Simulation summary

## tin(II) iodide (SnI2) (C2/m, monoclinic)
r2SCAN+rVV10 results
phonon entropy at 50 K: 43.2 J/(mol K)
phonon entropy at 100 K: 85.8 J/(mol K)
phonon entropy at 200 K: 135.0 J/(mol K)
phonon entropy at 298 K: 164.4 J/(mol K)
phonon entropy at 600 K: 216.6 J/(mol K)
phonon entropy at 1000 K: 254.7 J/(mol K)
expt.: standard entropy 167.8 J/(mol K) (298 K)

## Cd<sub>3</sub>BeSe<sub>4</sub> (P-43m, cubic)
r2SCAN+rVV10 results
phonon entropy at 50 K: 52.0 J/(mol K)
phonon entropy at 100 K: 122.4 J/(mol K)
phonon entropy at 200 K: 228.8 J/(mol K)
phonon entropy at 298 K: 300.8 J/(mol K)
phonon entropy at 600 K: 435.2 J/(mol K)
phonon entropy at 1000 K: 536.0 J/(mol K)

## RuO(PO<sub>4</sub>) (C2/c, monoclinic)
r2SCAN results
phonon entropy at 50 K: 5.6 J/(mol K)
phonon entropy at 100 K: 22.4 J/(mol K)
phonon entropy at 200 K: 65.8 J/(mol K)
phonon entropy at 298 K: 105.7 J/(mol K)
phonon entropy at 600 K: 200.2 J/(mol K)
phonon entropy at 1000 K: 281.4 J/(mol K)

## thallium cadmium chloride (TlCdCl3) (Pnma, orthorhombic)
r2SCAN+rVV10 results
phonon entropy at 50 K: 44.5 J/(mol K)
phonon entropy at 100 K: 98.5 J/(mol K)
phonon entropy at 200 K: 172.0 J/(mol K)
phonon entropy at 298 K: 219.5 J/(mol K)
phonon entropy at 600 K: 305.0 J/(mol K)
phonon entropy at 1000 K: 368.0 J/(mol K)

## CsKSiSeS<sub>2</sub> (C2/m, monoclinic)
r2SCAN+rVV10 results
phonon entropy at 50 K: 42.6 J/(mol K)
phonon entropy at 100 K: 97.2 J/(mol K)
phonon entropy at 200 K: 173.4 J/(mol K)
phonon entropy at 298 K: 225.6 J/(mol K)
phonon entropy at 600 K: 324.6 J/(mol K)
phonon entropy at 1000 K: 399.6 J/(mol K)

## RbNdS<sub>2</sub> (R-3m, rhombohedral)
r2SCAN+rVV10 results
phonon entropy at 50 K: 19.2 J/(mol K)
phonon entropy at 100 K: 54.4 J/(mol K)
phonon entropy at 200 K: 109.2 J/(mol K)
phonon entropy at 298 K: 146.0 J/(mol K)
phonon entropy at 600 K: 213.6 J/(mol K)
phonon entropy at 1000 K: 264.4 J/(mol K)

## CuU3O10 (P-1)
r2SCAN results
phonon entropy at 50 K: 28 J/(mol K)
phonon entropy at 100 K: 95 J/(mol K)
phonon entropy at 200 K: 225 J/(mol K)
phonon entropy at 298 K: 329 J/(mol K)
phonon entropy at 600 K: 543 J/(mol K)
phonon entropy at 1000 K: 714 J/(mol K)

## MnTi<sub>2</sub>SbO<sub>8</sub> (Cmmm, orthorhombic)
r2SCAN+U results
phonon entropy at 50 K: 7 J/(mol K)
phonon entropy at 100 K: 36 J/(mol K)
phonon entropy at 200 K: 118 J/(mol K)
phonon entropy at 298 K: 196 J/(mol K)
phonon entropy at 600 K: 371 J/(mol K)
phonon entropy at 1000 K: 515 J/(mol K)